First-principles data

DFT-r2SCAN run on CaBiF7 (space group Pmmn) finished: average discharge voltage to a 1.5 V cutoff vs. Li metal = 3.93 V, Li storage capacity down to 1.5 V = 351 mAh/g, ΔV/V (Li half-cell, discharged to 1.5 V) = 8 %